Crystal  Space group  Theory  Result
BaPdPu2S4  Cmcm  r2SCAN  S 3p orbital occupancy per atom 4.7
Na2SrAl4Si4O16  Iba2  r2SCAN  Al 3p orbital occupancy per atom 0.7; centre of gravity of the occupied Al 3p states with respect to the top of the valence band -3.32 eV; Si 3p orbital occupancy per atom 0.9; centre of gravity of the occupied Si 3p states with respect to the top of the valence band -3.79 eV; O 2p orbital occupancy per atom 5.2; centre of gravity of the occupied O 2p states with respect to the top of the valence band -2.18 eV
Hf3FeN  Cmcm  r2SCAN  Hf 5d orbital occupancy per atom 2.9; normalized first moment of the occupied Hf 5d projected density of states about E_F -2.23 eV; Fe 3d orbital occupancy per atom 6.8; normalized first moment of the occupied Fe 3d projected density of states about E_F -1.85 eV; N 2p orbital occupancy per atom 4.1; normalized first moment of the occupied N 2p projected density of states about E_F -4.95 eV
EuNiSi2  Cmcm  r2SCAN  Si 3p orbital occupancy per atom 2.8; normalized first moment of the occupied Si 3p projected density of states about E_F -3.26 eV